r2SCAN+rVV10 predicts that the As_Sb–Sb_As double antisite in ordered InSb0.5As0.5 (space group #122) (charge: 0) has a formation energy of a close antisite pair of 0.10 eV.
DFT-r2SCAN predicts that the Ir_Si–Si_Ir double antisite in Ir3Si4 (iridium silicide) (space group #62) (charge: 0) has a formation energy of a close antisite pair of 1.58 eV.
DFT-r2SCAN predicts that the Bi_Nb–Nb_Bi double antisite in BiNbO4 (bismuth niobium oxide) (space group #2) (charge: 0) has a formation energy of a close antisite pair of 2.08 eV.
DFT-r2SCAN gives the Sb_Si–Si_Sb double antisite in Tm5Si2Sb2 (space group #64) (charge: 0) a formation energy of a close antisite pair of 0.71 eV.
DFT-r2SCAN predicts that the Co_Ru–Ru_Co double antisite in pentlandite-type Co8RuS8 (charge: 0) has a formation energy of a close antisite pair of 1.12 eV.
DFT-r2SCAN gives La and Si on each other's sites in La4Si2O7S3 (space group I41/amd) (charge: 0) (remark: ends as another defect, in which an exchanged atom lies far from the site that it was given) a formation energy of a close antisite pair of 6.09 eV.
r2SCAN+rVV10 gives Ga and Pd on each other's sites in Ca2PdGa (space group R3m) (charge: 0) a formation energy of a close antisite pair of 0.37 eV.
DFT-r2SCAN gives the W_Zr–Zr_W double antisite in ZrW2O8 (zirconium tungsten oxide) (space group #198) (charge: 0) a formation energy of a close antisite pair of 2.76 eV.
r2SCAN+rVV10 gives the O_Se–Se_O double antisite in Te3SeO8 (space group #2) (charge: 0) a formation energy of a close antisite pair of 6.33 eV.
DFT-r2SCAN predicts that the Ba_Sr–Sr_Ba double antisite in Ba3SrNb2O9 (barium strontium niobium oxide) (space group #176) (charge: 0) has a formation energy of a close antisite pair of 0.81 eV.
DFT-r2SCAN predicts that the Ca_Ti–Ti_Ca double antisite in Ca2TiO4 (calcium titanium oxide) (space group #62) (charge: 0) has a formation energy of a close antisite pair of 2.53 eV.
r2SCAN+rVV10 predicts that the Mo_Te–Te_Mo double antisite in hexagonal MoTe2 (charge: 0) has a formation energy of a close antisite pair of 6.06 eV.
DFT-r2SCAN predicts that the Ga_Ir–Ir_Ga double antisite in Ba20Ga5Ir7O44 (barium gallium iridium oxide) (space group #6) (charge: 0) has a formation energy of a close antisite pair of -0.09 eV.
DFT-r2SCAN gives the Cu_Ti–Ti_Cu double antisite in η-Ti4Cu2O (charge: 0) a formation energy of a close antisite pair of 1.22 eV.
DFT-r2SCAN gives Cr and N on each other's sites in CrN (space group P-6m2) (charge: 0) (remark: ends as another defect, in which an exchanged atom lies far from the site that it was given) a formation energy of a close antisite pair of 8.99 eV.
DFT-r2SCAN gives the Ga_In–In_Ga double antisite in chalcopyrite In0.5Ga0.5P (charge: 0) a formation energy of a close antisite pair of 0.17 eV.